[r2SCANh] Ag16InAl15Se8S24 (P1, no. 1): volume of the conventional unit cell = 1420 Å³, number of formula units Z = 1
[r²SCAN] Mg2Pb5S5Se2 (R3m, no. 160): volume of the conventional unit cell (hexagonal axes) = 1043 Å³, number of atoms in the cell = 42
[MACE-MPA-0 (machine-learned potential)] IrCo3Si4 (R3): volume of the conventional unit cell (hexagonal axes) = 275.2 Å³, number of formula units Z = 3
[LDA] B2 YIr (Pm-3m): volume of the conventional unit cell (Z = 1) = 37.85 Å³
[BLYP] ferberite (FeWO4) (P2/c): volume of the conventional unit cell (Z = 2) = 139.7 Å³, volume per atom = 11.64 Å³
[PBEsol] Ba5RaAs3I3 (Cm, no. 8): volume of the conventional unit cell = 978.0 Å³, number of atoms in the cell = 24
[r²SCAN] NdSbO4 (P2_1/c, no. 14): volume of the conventional unit cell = 319.9 Å³, number of atoms in the cell = 24
[SevenNet-0 (machine-learned potential)] Ga4AlPSb4 (R3m, no. 160): volume of the conventional unit cell (hexagonal axes, 30 atoms) = 845.8 Å³, volume per atom = 28.19 Å³
[r2SCAN+SOC] InGa5AlSb7 (R3m, no. 160): volume of the conventional unit cell (hexagonal axes) = 1253 Å³, number of atoms in the cell = 42
[Stillinger-Weber (force field)] Cd2HgSe3 (P3m1, no. 156): volume of the conventional unit cell (Z = 1) = 167.0 Å³, volume per atom = 27.84 Å³
[r²SCAN] CaNi7Pt56 (Fm-3m): volume of the conventional unit cell = 3843 Å³, number of formula units Z = 4
[r²SCAN] Y(BF4)3 (Fm-3c, no. 226): volume of the conventional unit cell = 1818 Å³, number of formula units Z = 8
[PBEsol] Ba8Mg2InSn (I4/mmm, no. 139): volume of the conventional unit cell = 1084 Å³, number of atoms in the cell = 24, volume per atom = 45.16 Å³
[r²SCAN] Pd5Cd (Cmmm, no. 65): volume of the conventional unit cell = 186.2 Å³, number of atoms in the cell = 12
[PET-MAD-S 1.6 (machine-learned potential)] MgZnO2 (P6_3mc, no. 186): volume of the conventional unit cell = 94.52 Å³, number of formula units Z = 2, volume per atom = 11.82 Å³
[r²SCAN] NdMgNi4H7 (F-43m, no. 216): volume of the conventional unit cell = 442.5 Å³, number of formula units Z = 4, volume per atom = 8.510 Å³
[PBEsol] Hg2Zn2SeTe3 (P-4m2, no. 115): volume of the conventional unit cell (8 atoms) = 237.0 Å³
[r²SCAN] Hf3PdC (Cmcm, no. 63): volume of the conventional unit cell = 338.8 Å³, number of atoms in the cell = 20
[MACE-MPA-0 (machine-learned potential)] ScCo2Al (Pm-3m, no. 221): volume of the conventional unit cell = 214.7 Å³, number of formula units Z = 4
[r2SCANh] In4(P2S6)3 (P2_1/c, no. 14): volume of the conventional unit cell = 1319 Å³, number of atoms in the cell = 56, volume per atom = 23.56 Å³
[r²SCAN] ScMg4 (I4/mmm, no. 139): volume of the conventional unit cell (10 atoms) = 228.7 Å³
[r²SCAN] Sr3Al4 (Immm, no. 71): volume of the conventional unit cell = 439.9 Å³, number of atoms in the cell = 14
[r2SCAN+rVV10] Rb2NpCl6 (Fm-3m, no. 225): volume of the conventional unit cell (36 atoms) = 1085 Å³, volume per atom = 30.13 Å³
[PBEsol] Ti3MoN2 (C2): volume of the conventional unit cell = 146.0 Å³, number of formula units Z = 2
[r2SCAN+rVV10] CsYb2I5 (I4/mcm, no. 140): volume of the conventional unit cell (32 atoms) = 1218 Å³
[r²SCAN] NaSr11B4N12 (P4/mmm, no. 123): volume of the conventional unit cell (28 atoms) = 486.4 Å³
[PBEsol] trigonal Se: volume of the conventional unit cell = 72.18 Å³, number of atoms in the cell = 3, volume per atom = 24.06 Å³
[r²SCAN] Ta4GaAl (P4/mcc, no. 124): volume of the conventional unit cell = 202.9 Å³, number of atoms in the cell = 12, volume per atom = 16.91 Å³
[PBE] Fe2VAs3 (Pm, no. 6): volume of the conventional unit cell = 343.0 Å³, number of atoms in the cell = 24
[PET-OMAD-S (machine-learned potential)] LiAg (R-3m): volume of the conventional unit cell (hexagonal axes) = 94.30 Å³, number of atoms in the cell = 6, volume per atom = 15.72 Å³
[r2SCAN+U] Cs5CuNi2O8 (Immm, no. 71): volume of the conventional unit cell (Z = 2) = 746.9 Å³
[PBEsol] BaSr (Fd-3m, no. 227): volume of the conventional unit cell = 873.0 Å³, number of atoms in the cell = 16, volume per atom = 54.56 Å³